crystal; space group; method; energy width ΔE of the hyperbolic window [eV]; mean interband ε″ (800–2500 nm)
GdNi₃; R3̄m; r2SCAN meta-GGA; 0.00; 50
YRuAl₅; P4/mmm; r2SCAN meta-GGA; 0.00; 26
MgTi₄S₈; C2/m; r2SCAN meta-GGA; 0.50; 3.5
ScZr4N4; I4/m; r2SCAN meta-GGA; 0.00; 37
Pt₇InSi₂; I4/mmm; r2SCAN meta-GGA; 0.00; 41
La₃MgO; Pmmm; r2SCAN+rVV10; 0.00; 35
Ni₃PdSe₈; C2/m; r2SCAN+rVV10; 0.00; 23
Cu2InTe3; Imm2; r2SCAN+rVV10; 0.00; 8.1
CaPt5Sb2; Immm; r2SCAN meta-GGA; 0.00; 38
Nb₂PdPt; Cmmm; r2SCAN meta-GGA; 0.00; 39
Sr2Au4InSn3; P-4m2; r2SCAN meta-GGA; 0.00; 25
Mg₂PtZn₃; R3̄m; r2SCAN meta-GGA; 0.00; 31
Cu₁₁As₃; Amm2; r2SCAN meta-GGA; 0.00; 51
Sc2NiSi; P21/m; r2SCAN meta-GGA; 0.00; 36
CuAgIn; Pnma; r2SCAN meta-GGA; 0.00; 36
YIrH5; Immm; r2SCAN meta-GGA; 1.97; 0.17
Ba5Au2Zn5; C2/m; r2SCAN meta-GGA; 0.00; 35
BaNiGa; C2/m; r2SCAN+rVV10; 0.00; 33
Ca₅Mg₄Ag; P4/mmm; r2SCAN meta-GGA; 0.00; 8.4
Pt6Zn5Ga; Immm; r2SCAN meta-GGA; 0.00; 14
SrRu₄P₃; P4/mmm; r2SCAN meta-GGA; 0.00; 27
Y2RhSn; P4/mmm; r2SCAN meta-GGA; 0.00; 26
SrMg9Au2; I41/amd; r2SCAN meta-GGA; 0.00; 58
Ca₅LaIn₆; Cmmm; r2SCAN meta-GGA; 0.00; 27
La₃Au₄Ga₄; Immm; r2SCAN meta-GGA; 0.00; 35
Sr₂Au₄In₃Bi; P4̄m2; r2SCAN meta-GGA; 0.00; 40
Ga₃Ge; I4/mmm; r2SCAN meta-GGA; 0.00; 62
YCo₃Ni₂; P6/mmm; r2SCAN meta-GGA; 0.00; 49
ScAgIn; P6̄m2; r2SCAN meta-GGA; 0.00; 18
Sr₂Pd₅Cu₅; Pmmm; r2SCAN meta-GGA; 0.00; 21
Zr₃Pd₂In₃; P6̄2m; r2SCAN meta-GGA; 0.00; 36
La₄GeSbTe₂; P2/m; r2SCAN+rVV10; 0.00; 3.3